DFT results

Rb2PtS2 (space group Immm, no. 71)
functional: r²SCAN+rVV10
vib. entropy (50 K): 31.0 J/(mol K)
vib. entropy (100 K): 78.0 J/(mol K)
vib. entropy (200 K): 145.5 J/(mol K)
vib. entropy (298 K): 191.0 J/(mol K)
vib. entropy (600 K): 275.0 J/(mol K)
vib. entropy (1000 K): 338.0 J/(mol K)

Ca3PN (space group Pnma, no. 62)
functional: r2SCAN
vib. entropy (50 K): 9.5 J/(mol K)
vib. entropy (100 K): 37.5 J/(mol K)
vib. entropy (200 K): 93.0 J/(mol K)
vib. entropy (298 K): 135.0 J/(mol K)
vib. entropy (600 K): 216.5 J/(mol K)
vib. entropy (1000 K): 279.0 J/(mol K)

Mg6NiO8 (space group Fm-3m, no. 225)
functional: r²SCAN+U
vib. entropy (50 K): 3 J/(mol K)
vib. entropy (100 K): 21 J/(mol K)
vib. entropy (200 K): 104 J/(mol K)
vib. entropy (298 K): 195 J/(mol K)
vib. entropy (600 K): 412 J/(mol K)
vib. entropy (1000 K): 592 J/(mol K)

Ca2Pt3O8 (space group R-3m, no. 166)
functional: r2SCAN
vib. entropy (50 K): 16 J/(mol K)
vib. entropy (100 K): 53 J/(mol K)
vib. entropy (200 K): 144 J/(mol K)
vib. entropy (298 K): 229 J/(mol K)
vib. entropy (600 K): 420 J/(mol K)
vib. entropy (1000 K): 577 J/(mol K)

LaMnO4 (space group P21/c, no. 14)
functional: r²SCAN+U
vib. entropy (50 K): 10.8 J/(mol K)
vib. entropy (100 K): 38.4 J/(mol K)
vib. entropy (200 K): 91.2 J/(mol K)
vib. entropy (298 K): 133.2 J/(mol K)
vib. entropy (600 K): 222.6 J/(mol K)
vib. entropy (1000 K): 294.6 J/(mol K)

Sr6Ni5O15 (space group R32, no. 155)
functional: r²SCAN+U
vib. entropy (50 K): 39 J/(mol K)
vib. entropy (100 K): 143 J/(mol K)
vib. entropy (200 K): 359 J/(mol K)
vib. entropy (298 K): 543 J/(mol K)
vib. entropy (600 K): 936 J/(mol K)
vib. entropy (1000 K): 1253 J/(mol K)

CsCr5S8 (space group C2/m, no. 12)
functional: r2SCAN
vib. entropy (50 K): 27 J/(mol K)
vib. entropy (100 K): 95 J/(mol K)
vib. entropy (200 K): 245 J/(mol K)
vib. entropy (298 K): 361 J/(mol K)
vib. entropy (600 K): 589 J/(mol K)
vib. entropy (1000 K): 764 J/(mol K)

hydrogen hexatitanate (Ti6O11(OH)2) (space group C2/m, no. 12)
functional: r2SCAN
vib. entropy (100 K): 65 J/(mol K)
vib. entropy (200 K): 202 J/(mol K)
vib. entropy (298 K): 330 J/(mol K)
vib. entropy (600 K): 624 J/(mol K)
vib. entropy (1000 K): 867 J/(mol K)

PbMgO3 (space group R3c, no. 161)
functional: r2SCAN
vib. entropy (50 K): 6.5 J/(mol K)
vib. entropy (100 K): 22.5 J/(mol K)
vib. entropy (200 K): 61.5 J/(mol K)
vib. entropy (298 K): 97.0 J/(mol K)
vib. entropy (600 K): 173.0 J/(mol K)
vib. entropy (1000 K): 234.5 J/(mol K)

BaSrLaWO6 (space group P-1, no. 2)
functional: r²SCAN+U
vib. entropy (50 K): 30 J/(mol K)
vib. entropy (100 K): 88 J/(mol K)
vib. entropy (200 K): 191 J/(mol K)
vib. entropy (298 K): 270 J/(mol K)
vib. entropy (600 K): 428 J/(mol K)
vib. entropy (1000 K): 552 J/(mol K)

MnBO3 (space group C2/c)
functional: r²SCAN+U
vib. entropy (50 K): 1.5 J/(mol K)
vib. entropy (100 K): 11.0 J/(mol K)
vib. entropy (200 K): 38.5 J/(mol K)
vib. entropy (298 K): 65.0 J/(mol K)
vib. entropy (600 K): 129.5 J/(mol K)
vib. entropy (1000 K): 186.5 J/(mol K)

Ba3In2P4 (space group C2/c, no. 15)
functional: r²SCAN+rVV10
vib. entropy (50 K): 53.1 J/(mol K)
vib. entropy (100 K): 135.0 J/(mol K)
vib. entropy (200 K): 258.3 J/(mol K)
vib. entropy (298 K): 340.2 J/(mol K)
vib. entropy (600 K): 492.3 J/(mol K)
vib. entropy (1000 K): 606.6 J/(mol K)

MgMnSc4S8 (space group R3m, no. 160)
functional: r2SCAN
vib. entropy (50 K): 28 J/(mol K)
vib. entropy (100 K): 106 J/(mol K)
vib. entropy (200 K): 266 J/(mol K)
vib. entropy (298 K): 385 J/(mol K)
vib. entropy (600 K): 616 J/(mol K)
vib. entropy (1000 K): 791 J/(mol K)

Cs3AuGe4 (space group Pmmn, no. 59)
functional: r2SCAN
vib. entropy (50 K): 103.2 J/(mol K)
vib. entropy (100 K): 202.4 J/(mol K)
vib. entropy (200 K): 325.6 J/(mol K)
vib. entropy (298 K): 402.4 J/(mol K)
vib. entropy (600 K): 539.2 J/(mol K)
vib. entropy (1000 K): 640.8 J/(mol K)

Sr3ZnON2 (space group P4/mmm, no. 123)
functional: r2SCAN
vib. entropy (50 K): 16.1 J/(mol K)
vib. entropy (100 K): 60.2 J/(mol K)
vib. entropy (200 K): 139.3 J/(mol K)
vib. entropy (298 K): 196.7 J/(mol K)
vib. entropy (600 K): 310.1 J/(mol K)
vib. entropy (1000 K): 396.9 J/(mol K)

Cu4HfTe4 (space group I-42m, no. 121)
functional: r²SCAN+rVV10
vib. entropy (50 K): 55.8 J/(mol K)
vib. entropy (100 K): 149.4 J/(mol K)
vib. entropy (200 K): 283.5 J/(mol K)
vib. entropy (298 K): 368.1 J/(mol K)
vib. entropy (600 K): 522.0 J/(mol K)
vib. entropy (1000 K): 636.3 J/(mol K)

Cs2KMoF6 (space group Fm-3m, no. 225)
functional: r²SCAN+U
vib. entropy (50 K): 63 J/(mol K)
vib. entropy (100 K): 150 J/(mol K)
vib. entropy (200 K): 275 J/(mol K)
vib. entropy (298 K): 361 J/(mol K)
vib. entropy (600 K): 526 J/(mol K)
vib. entropy (1000 K): 651 J/(mol K)

yttrium calcium oxyborate (Ca4YO(BO3)3) (space group Cm, no. 8)
functional: r2SCAN
vib. entropy (50 K): 18 J/(mol K)
vib. entropy (100 K): 76 J/(mol K)
vib. entropy (200 K): 205 J/(mol K)
vib. entropy (298 K): 317 J/(mol K)
vib. entropy (600 K): 563 J/(mol K)
vib. entropy (1000 K): 772 J/(mol K)

double perovskite barium manganese tungstate (Ba2MnWO6) (space group Fm-3m, no. 225)
functional: r²SCAN+U
vib. entropy (50 K): 22 J/(mol K)
vib. entropy (100 K): 76 J/(mol K)
vib. entropy (200 K): 174 J/(mol K)
vib. entropy (298 K): 250 J/(mol K)
vib. entropy (600 K): 405 J/(mol K)
vib. entropy (1000 K): 528 J/(mol K)

MgHfIrAl (space group F-43m, no. 216)
functional: r2SCAN
vib. entropy (50 K): 10.8 J/(mol K)
vib. entropy (100 K): 37.2 J/(mol K)
vib. entropy (200 K): 84.8 J/(mol K)
vib. entropy (298 K): 119.6 J/(mol K)
vib. entropy (600 K): 185.6 J/(mol K)
vib. entropy (1000 K): 235.6 J/(mol K)

LaCoAl4 (space group Pmma, no. 51)
functional: r2SCAN
vib. entropy (50 K): 9.6 J/(mol K)
vib. entropy (100 K): 40.8 J/(mol K)
vib. entropy (200 K): 107.4 J/(mol K)
vib. entropy (298 K): 157.8 J/(mol K)
vib. entropy (600 K): 256.2 J/(mol K)
vib. entropy (1000 K): 331.2 J/(mol K)

monoclinic aluminum niobate (AlNbO4)
functional: r2SCAN
vib. entropy (50 K): 3.0 J/(mol K)
vib. entropy (100 K): 16.2 J/(mol K)
vib. entropy (200 K): 54.6 J/(mol K)
vib. entropy (298 K): 91.2 J/(mol K)
vib. entropy (600 K): 176.4 J/(mol K)
vib. entropy (1000 K): 247.8 J/(mol K)

Ba2GdInSe5 (space group Cmc21, no. 36)
functional: r²SCAN+rVV10
vib. entropy (50 K): 61.2 J/(mol K)
vib. entropy (100 K): 160.2 J/(mol K)
vib. entropy (200 K): 296.1 J/(mol K)
vib. entropy (298 K): 381.6 J/(mol K)
vib. entropy (600 K): 536.4 J/(mol K)
vib. entropy (1000 K): 649.8 J/(mol K)

NaTmS2 (space group R-3m, no. 166)
functional: r2SCAN
vib. entropy (50 K): 11.6 J/(mol K)
vib. entropy (100 K): 39.6 J/(mol K)
vib. entropy (200 K): 90.4 J/(mol K)
vib. entropy (298 K): 126.0 J/(mol K)
vib. entropy (600 K): 193.2 J/(mol K)
vib. entropy (1000 K): 243.6 J/(mol K)